non-crystalline HfO2, O-site S, arithmetic mean over sites by hybrid DFT (HSE06) (remark: this method missed its lab check; a learned potential made the glass) -> vertical level position in the gap measured from EV, charge change +1 to +2 0.67 eV, vertical (Franck–Condon) +1 → +2 transition level below the CBM 4.96 eV, vertical level position in the gap measured from EV, charge change +1 to 0 3.54 eV, vertical (Franck–Condon) +1 → 0 transition level below the CBM 2.09 eV, vertical level position in the gap measured from EV, charge change 0 to +1 0.58 eV, vertical (Franck–Condon) 0 → +1 transition level below the CBM 5.06 eV